Ti4RuOs3 (space group R-3m) by the Boltzmann equation for a metal (r2SCAN, scaled by Ziman's formula, with PBEsol's spin-orbit correction) -> r2SCAN Ziman electron-phonon resistivity at 77 K, SOC-corrected where applicable 0.59 μΩ cm